We ran r²SCAN on Ba₃Sr₄Au₂ in C2/m, No. 12 and found that its energy above hull is 44 meV/atom, its cohesive energy is 2.60 eV/atom, its states at Fermi level is 0.74 per eV per atom, its unenhanced Sommerfeld coefficient is 15.66 mJ/(mol K²), its density is 4.10 g/cm³ and its formation energy with spin-orbit coupling is -0.357 eV/atom.
When ZnCr₂Te₄ in Fd3̄m, No. 227 is calculated with r2SCAN+rVV10, the isochoric heat capacity (50 K) is 62.3 J/(mol K), the isochoric heat capacity (100 K) is 121.1 J/(mol K), the isochoric heat capacity (200 K) is 157.5 J/(mol K), the isochoric heat capacity (298 K) is 166.6 J/(mol K), the isochoric heat capacity (600 K) is 172.2 J/(mol K) and the isochoric heat capacity (1000 K) is 173.6 J/(mol K).
We ran r2SCAN+rVV10 on CrGeOS in Amm2, No. 38 and found that its energy above hull is 458 meV/atom, its cohesive energy is 4.31 eV/atom, its states at Fermi level is 0.21 per eV per atom, its unenhanced Sommerfeld coefficient is 1.96 mJ/(mol K²) and its density is 4.45 g/cm³.
We ran r²SCAN on AgZr₂Al in P4/mmm, No. 123 and found that its lowest optical phonon at the zone centre (negative if imaginary) is 111.3 cm⁻¹, its mean linear thermal expansion coefficient at 300 K is 10.27 10⁻⁶/K, its mean Grüneisen parameter at 300 K is 1.637, its heat capacity at constant pressure at 300 K is 97.48 J/(mol K) and its entropy at 298.15 K is 137.96 J/(mol K).
We ran r²SCAN on Th2Ni17-type Lu2Fe17 in P63/mmc and found that its energy above hull is 29 meV/atom, its cohesive energy is 4.64 eV/atom, its states at Fermi level is 0.53 per eV per atom, its unenhanced Sommerfeld coefficient is 23.8 mJ/(mol K²) and its density is 8.43 g/cm³. Experiment gives it a density of 8.535 g/cm³ (Th2Ni17 type, X-ray density).
When Mo2Rh3Pt3 in Pm is calculated with r²SCAN, the energy above hull is 43 meV/atom, the cohesive energy is 5.84 eV/atom, the states at Fermi level is 1.19 per eV per atom, the unenhanced Sommerfeld coefficient is 22.40 mJ/(mol K²), the density is 15.42 g/cm³ and the formation energy with spin-orbit coupling is -0.259 eV/atom.
We ran PBEsol+DMFT on MgZr₂Ti in P4/mmm, No. 123 and found that its electronic heat capacity coefficient γ is 8.748 mJ/(mol K²).
We ran r²SCAN on CaCu₂ZnSi in Imm2, No. 44 and found that its energy above hull is 71 meV/atom, its cohesive energy is 3.46 eV/atom, its states at Fermi level is 0.37 per eV per atom, its unenhanced Sommerfeld coefficient is 4.40 mJ/(mol K²) and its density is 5.16 g/cm³.
When Co₁₃Zn₃ in Amm2, No. 38 is calculated with r²SCAN, the energy above hull is 31 meV/atom, the cohesive energy is 4.11 eV/atom, the states at Fermi level is 0.71 per eV per atom, the unenhanced Sommerfeld coefficient is 26.9 mJ/(mol K²) and the density is 8.77 g/cm³.
When Ba₅Pt₂Au in Cmcm, No. 63 is calculated with r²SCAN, the energy above hull is 63 meV/atom, the cohesive energy is 3.80 eV/atom, the states at Fermi level is 0.41 per eV per atom, the unenhanced Sommerfeld coefficient is 7.68 mJ/(mol K²), the density is 5.83 g/cm³ and the formation energy with spin-orbit coupling is -0.637 eV/atom.
When ScNiMg in P6̄2m, No. 189 is calculated with PBEsol+DMFT, the electronic heat capacity coefficient γ is 6.612 mJ/(mol K²).
We ran r²SCAN on Ta₆Cr₅Mn in Immm, No. 71 and found that its energy above hull is 74 meV/atom, its cohesive energy is 5.65 eV/atom, its states at Fermi level is 0.74 per eV per atom, its unenhanced Sommerfeld coefficient is 21.0 mJ/(mol K²), its density is 13.15 g/cm³ and its formation energy with spin-orbit coupling is 0.036 eV/atom.